r²SCAN run on AlPt2Mg3La2 (space group Cm) finished: elastic constant C11 = 114 GPa, elastic constant C12 = 51.5 GPa, elastic constant C13 = 39.1 GPa, elastic constant C22 = 109 GPa, elastic constant C23 = 62.6 GPa, elastic constant C33 = 94.4 GPa
r²SCAN run on IrCaSiN (space group P4/nmm) finished: elastic constant C11 = 198 GPa, elastic constant C12 = 111 GPa, elastic constant C13 = 97.5 GPa, elastic constant C33 = 265 GPa, elastic constant C44 = 71.8 GPa, elastic constant C66 = 99.2 GPa
r2SCAN+U run on CaNiCoF6 (space group P42nm) finished: elastic constant C11 = 114 GPa, elastic constant C12 = 98.0 GPa, elastic constant C13 = 77.7 GPa, elastic constant C33 = 178 GPa, elastic constant C44 = 28.7 GPa, elastic constant C66 = 85.2 GPa
r2SCAN+rVV10 and r2SCAN run on Bi4Te3Se3 (space group R3m) finished: elastic constant C11 = 78.4 GPa, elastic constant C12 = 21.2 GPa, elastic constant C13 = 18.7 GPa, elastic constant C33 = 33.6 GPa, elastic constant C44 = 17.1 GPa, elastic constant C14 = 8.9 GPa
r2SCAN+rVV10 run on SrCa8Sb6 (space group R-3) finished: elastic constant C15 = 3.4 GPa
r²SCAN run on Pt3RhSi4 (space group Pm) finished: elastic constant C44 = 112 GPa, elastic constant C55 = 110 GPa, elastic constant C66 = 75.2 GPa, elastic constant C15 = 1.3 GPa, elastic constant C25 = 0.3 GPa, elastic constant C35 = 0.5 GPa
r²SCAN run on Au2Pd3V (space group Cmmm) finished: elastic constant C44 = 70.9 GPa, elastic constant C55 = 77.1 GPa, elastic constant C66 = 68.7 GPa
r²SCAN run on Ca2N2S (space group C2/c) finished: elastic constant C44 = 32.9 GPa, elastic constant C55 = 37.8 GPa, elastic constant C66 = 53.2 GPa, elastic constant C15 = 12.1 GPa, elastic constant C25 = -9.1 GPa, elastic constant C35 = 1.3 GPa
r2SCAN+rVV10 run on Y5PtTe4 (space group I4/mmm) finished: elastic constant C11 = 110 GPa, elastic constant C12 = 66.9 GPa, elastic constant C13 = 38.7 GPa, elastic constant C33 = 117 GPa, elastic constant C44 = 27.0 GPa, elastic constant C66 = 79.8 GPa
r²SCAN run on In3PO4 (space group P6_3) finished: elastic constant C11 = 32.2 GPa, elastic constant C12 = 6.3 GPa, elastic constant C13 = 11.8 GPa, elastic constant C33 = 51.9 GPa, elastic constant C44 = 20.8 GPa
r²SCAN run on TiCo2Si (space group Fm-3m) finished: elastic constant C11 = 333 GPa, elastic constant C12 = 161 GPa, elastic constant C44 = 145 GPa
r²SCAN run on In5Ni (space group Pmma) finished: elastic constant C44 = 17.4 GPa, elastic constant C55 = 20.7 GPa, elastic constant C66 = 26.9 GPa
r²SCAN run on MnRh5 (space group Cmmm) finished: elastic constant C44 = 162 GPa, elastic constant C55 = 170 GPa, elastic constant C66 = 161 GPa
r²SCAN run on Ba6Mg5Zn (space group Cmmm) finished: elastic constant C44 = 17.2 GPa, elastic constant C55 = 17.3 GPa, elastic constant C66 = 4.0 GPa
r²SCAN run on BaNd2O4 (space group Pnma) finished: elastic constant C11 = 131 GPa, elastic constant C12 = 69.9 GPa, elastic constant C13 = 53.6 GPa, elastic constant C22 = 230 GPa, elastic constant C23 = 84.4 GPa, elastic constant C33 = 175 GPa
r²SCAN run on Zr7As2P2 (space group Imm2) finished: elastic constant C11 = 210 GPa, elastic constant C12 = 104 GPa, elastic constant C13 = 104 GPa, elastic constant C22 = 202 GPa, elastic constant C23 = 87.7 GPa, elastic constant C33 = 238 GPa
r²SCAN run on Sn2Mn8B3 (space group Pmmn) finished: elastic constant C11 = 223 GPa, elastic constant C12 = 54.3 GPa, elastic constant C13 = 66.2 GPa, elastic constant C22 = 204 GPa, elastic constant C23 = 64.0 GPa, elastic constant C33 = 183 GPa
r2SCAN+rVV10 run on C14H6Cl2CuN2O8 (space group P-1) finished: elastic constant C24 = 1.5 GPa, elastic constant C25 = 3.0 GPa, elastic constant C26 = -1.5 GPa, elastic constant C34 = 1.5 GPa, elastic constant C35 = 1.7 GPa, elastic constant C36 = 4.0 GPa
r²SCAN run on Co5NbTi4 (space group P4/mmm) finished: elastic constant C11 = 275 GPa, elastic constant C12 = 104 GPa, elastic constant C13 = 117 GPa, elastic constant C33 = 268 GPa, elastic constant C44 = 89.5 GPa, elastic constant C66 = 86.3 GPa
r²SCAN run on In2Au4Ca3 (space group C2/m) finished: elastic constant C44 = 21.4 GPa, elastic constant C55 = 28.4 GPa, elastic constant C66 = 23.1 GPa, elastic constant C15 = -11.0 GPa, elastic constant C25 = -19.1 GPa, elastic constant C35 = -12.6 GPa
r2SCAN+U run on W2VAlO8 (space group P2/c) finished: elastic constant C44 = 115 GPa, elastic constant C55 = 137 GPa, elastic constant C66 = 93.7 GPa, elastic constant C15 = 6.8 GPa, elastic constant C25 = -21.8 GPa, elastic constant C35 = -18.3 GPa
r²SCAN run on SrI2·H2O (space group Pnma) finished: elastic constant C44 = 13.5 GPa, elastic constant C55 = 8.6 GPa, elastic constant C66 = 8.9 GPa
r2SCAN+U run on Ir2FeBa3O9 (space group P6_3/mmc) finished: elastic constant C11 = 230 GPa, elastic constant C12 = 90.2 GPa, elastic constant C13 = 88.2 GPa, elastic constant C33 = 247 GPa, elastic constant C44 = 43.3 GPa
r²SCAN run on AlAu5Mg4 (space group P4/mmm) finished: elastic constant C11 = 121 GPa, elastic constant C12 = 88.8 GPa, elastic constant C13 = 89.3 GPa, elastic constant C33 = 118 GPa, elastic constant C44 = 55.7 GPa, elastic constant C66 = 52.9 GPa